Simulation summary

FeNiGaAl in No. 47 by DFT (r2SCAN) => magnetic moment 0.00 μ_B/atom
CuBe4Zn3P5 in Imm2 by DFT (r2SCAN) => magnetic moment 0.00 μ_B/atom
Cs2NaVI6 in No. 164, +3% [1-100]/[0001] shear strain by DFT-LDA => magnetic moment 0.20 μ_B/atom
CaLa3Pt2 in No. 26 by DFT (r2SCAN) => magnetic moment 0.00 μ_B/atom